BaAgIn6 (space group P4/mmm)
functional: DFT-HSE06
volume of the conventional unit cell (Z = 1): 223.9 Å³
volume per atom: 27.99 Å³

TiZrCu2 (space group No. 99)
functional: DFT-HSE06
volume of the conventional unit cell: 63.64 Å³
number of formula units Z: 1